DFT results

Formula	Symmetry	Case	Functional	Remark	Result
Bi2Sr2O2Se3	C2/m	Se_O, growth conditions most conducive to defect formation	r2SCAN with HSE06 band edges	further charges may be stable	formation energy at the VBM for charge state +2 2.29 eV; formation energy at the VBM for charge state +1 1.78 eV; formation energy at the VBM for charge state 0 1.83 eV; formation energy at the VBM for charge state -2 4.81 eV
LaY7O12	C2/c	Mg on Y's site, site 4b at 0 0.5 0, in the growth that favours it most	r2SCAN with HSE06 band edges	-	formation energy at the VBM for charge state +1 1.84 eV; formation energy at the VBM for charge state 0 2.35 eV; formation energy at the VBM for charge state -1 3.50 eV
indium(II) sulfide	R3m	P_S, 3a position (0, 0, 0.29), optimal growth conditions for forming this defect	r2SCAN+rVV10 with HSE06 band edges	-	formation energy at the VBM for charge state 0 1.58 eV; formation energy at the VBM for charge state -1 1.90 eV
orthorhombic silicon diphosphide	Pbam	N_P, Wyckoff site 4h, x = 0.04, y = 0.88, z = 0.5, growth conditions giving the lowest defect formation energy	r2SCAN+rVV10 with HSE06 band edges	-	formation energy at the VBM for charge state 0 1.14 eV
Cu2GeSe3	Cc	Se on Ge's site, in the growth that favours it most	r2SCAN with HSE06 band edges	further charges may be stable	formation energy at the VBM for charge state 0 3.29 eV; formation energy at the VBM for charge state -1 3.43 eV; formation energy at the VBM for charge state -2 3.84 eV
K4GeSe4	P-43n	As_Se, most favourable growth environment for this defect, position 24i, (x, y, z) = (0.1, 0.35, 0.61)	r2SCAN+rVV10 with HSE06 band edges	-	formation energy at the VBM for charge state +3 0.42 eV; formation energy at the VBM for charge state +2 0.20 eV; formation energy at the VBM for charge state +1 0.24 eV; formation energy at the VBM for charge state 0 1.18 eV; formation energy at the VBM for charge state -1 3.13 eV
Zn2MoO7Te	P21	Mo_Te, growth conditions most conducive to defect formation	r2SCAN with HSE06 band edges	-	formation energy at the VBM for charge state -4 22.25 eV
ordered BaSe0.5S0.5	R-3m	Eu_Ba, growth conditions most conducive to defect formation	r2SCAN+rVV10 with HSE06 band edges	-	formation energy at the VBM for charge state +2 -0.55 eV; formation energy at the VBM for charge state +1 -0.89 eV; formation energy at the VBM for charge state 0 0.20 eV
Ti7LiCs3O16	P1	Al_Ti, 1a position (0.2, 0.1, 0.62), optimal growth conditions for forming this defect	r2SCAN with HSE06 band edges	-	formation energy at the VBM for charge state +1 1.15 eV; formation energy at the VBM for charge state 0 1.66 eV; formation energy at the VBM for charge state -1 2.71 eV
TlSbP2Se6	P21	N_Se, 2a position (0.15, 0.41, 0.52), optimal growth conditions for forming this defect	r2SCAN+rVV10 with HSE06 band edges	further charges may be stable	formation energy at the VBM for charge state +1 2.94 eV; formation energy at the VBM for charge state -1 2.50 eV
orthorhombic germanium(II) sulfide	Pnma	Ni_Ge, growth conditions most conducive to defect formation	r2SCAN+rVV10 with HSE06 band edges	further charges may be stable	formation energy at the VBM for charge state +2 1.94 eV; formation energy at the VBM for charge state 0 1.16 eV; formation energy at the VBM for charge state -1 2.11 eV; formation energy at the VBM for charge state -2 3.37 eV; formation energy at the VBM for charge state -3 4.61 eV; formation energy at the VBM for charge state -4 6.31 eV
chalcopyrite In0.5Ga0.5P	-	V_P, growth conditions most conducive to defect formation	r2SCAN with HSE06 band edges	-	formation energy at the VBM for charge state -3 7.61 eV
MoW2Se6	P-6m2	Nb_W, growth conditions most conducive to defect formation	r2SCAN+rVV10 with HSE06 band edges	-	formation energy at the VBM for charge state 0 0.47 eV; formation energy at the VBM for charge state -1 0.59 eV
Al2GaAs3	Cc	Mg_Ga, growth conditions most conducive to defect formation	r2SCAN with HSE06 band edges	-	formation energy at the VBM for charge state 0 1.28 eV; formation energy at the VBM for charge state -1 1.33 eV
scheelite-type zirconium orthogermanate	-	Ho_Zr, growth conditions most conducive to defect formation	r2SCAN with HSE06 band edges	further charges may be stable	formation energy at the VBM for charge state +1 2.69 eV; formation energy at the VBM for charge state 0 2.08 eV; formation energy at the VBM for charge state -1 2.98 eV
In2Zn3Se6	R3	Li_Zn, growth conditions most conducive to defect formation	r2SCAN+rVV10 with HSE06 band edges	further charges may be stable	formation energy at the VBM for charge state +1 1.57 eV; formation energy at the VBM for charge state 0 0.75 eV; formation energy at the VBM for charge state -1 1.40 eV